With DFT-HSE06, we obtain for LuN [No. 216] a conventional cell volume of 134.7 Å³ and a number of formula units Z of 4.
With DFT-PBE, we obtain for U2CN [I41/amd] a volume of the conventional unit cell of 237.0 Å³, a number of formula units Z of 4 and a volume per atom of 14.81 Å³.
With SevenNet-l3i5 (machine-learned potential), we obtain for Mg3Nb2 [R-3m] a cell volume (hexagonal axes) of 316.0 Å³ and a number of formula units Z of 3.
Calculations on Li2TiZn3 [P4/mmm] with DFT-PBE yield a unit cell volume (Z = 1) of 90.00 Å³.